According to r2SCAN, La₂MgAl₃ (R3̄m, #166) has a shear modulus of 42.9 GPa, a tensile modulus of 104 GPa, a Poisson's ratio ν of 0.21, a density of 4.51 g/cc, a hydrostatic bulk modulus of 60.8 GPa and a universal elastic anisotropy index of 0.02.

At the r2SCAN level, Sc2O (Fd-3m) shows a shear modulus of 40 GPa and a tensile modulus of 106 GPa.